Simulation summary

We ran SevenNet-0+D3(BJ) (machine-learned potential) on TiN$_2$O$_6$F$_2$ (#164) and found that its lowest optical phonon at the zone centre (negative if imaginary) is -139.4 cm⁻¹.
When ordered Ta$_2$W$_{0.5}$Mo$_{0.5}$Ru (#38) is calculated with PBEsol, the lowest optical phonon at the zone centre (negative if imaginary) is 106.0 cm⁻¹, the electron-phonon coupling constant λ is 0.199 and the electrons' mean free path at 300 K is 17.63 nm.